Simulation summary

| formula | space group | case | theory | superconducting critical temperature Tc with 0.05 added electrons per atom in r2SCAN [K] | superconducting critical temperature Tc at an electron doping of 0.05 per atom (anisotropic theory, r2SCAN) [K] | e-ph coupling parameter for 0.05 excess electrons per atom using the r²SCAN functional | ω_log (r2SCAN, electron doping of 0.05 e/atom) [meV] |
|---|---|---|---|---|---|---|---|
| MoWSe2S2 | P-6m2 | carriers: electrons, per-atom: 0.05 | r2SCAN | 7.4 | 7.2 | 0.76 | 15.7 |